When rhombohedral Ra₂ScNbO₆ (space group R3̄m, rhombohedral) is calculated with r2SCAN meta-GGA, the cell volume V (hexagonal axes, Z = 6) is 922.8 Å³.
We ran SevenNet-l3i5 (machine-learned potential) on rhombohedral CaHfO₂F₂ (space group R3m, rhombohedral) and found that its cell volume V (hexagonal axes, Z = 3) is 225.5 Å³.
When zinc-blende ScN is calculated with r2SCAN+rVV10, the cell volume V (Z = 4) is 115.8 Å³.
When PrLuSe3 (space group Cmcm) is calculated with vdW-DF2, the cell volume V (20 atoms) is 574.0 Å³ and the volume per atom is 28.70 Å³.
We ran HSEsol on InAu2Bi (space group Pm) (remark: doubtful: it relaxed to a cell whose proportions differ from the given one's by over 8%) and found that its cell volume V is 88.29 Å³ and its number of atoms in the cell is 4.
When HgTaTe2 (space group R-3m) is calculated with r2SCAN+rVV10, the cell volume V (hexagonal axes, 12 atoms) is 337.2 Å³.
When tetragonal Al₄SnSiSe₂ (space group I4̄, tetragonal) is calculated with mBEEF, the cell volume V is 400.4 Å³ and the number of atoms in the cell is 16.
We ran DFT (PBEsol) on rhombohedral ZrGeO₄ (space group R3̄m, rhombohedral) and found that its cell volume V (hexagonal axes) is 920.6 Å³ and its number of atoms in the cell is 36.
We ran TM on cubic Ba₂IrO₆ (space group Fm3̄m, cubic) and found that its cell volume V is 532.7 Å³, its number of formula units Z is 4 and its volume per atom is 14.80 Å³.
When orthorhombic TmMg₃Au₂ (space group Pmc2₁, orthorhombic) is calculated with r2SCAN meta-GGA, the cell volume V (12 atoms) is 249.8 Å³ and the volume per atom is 20.82 Å³.
We ran r2SCAN meta-GGA on orthorhombic CoRhSb₂ (space group Pnnm, orthorhombic) and found that its cell volume V is 145.4 Å³ and its number of atoms in the cell is 8.
When cotunnite-type MgH₂ is calculated with PET-OMAD-S (machine-learned potential), the cell volume V is 97.29 Å³ and the number of atoms in the cell is 12.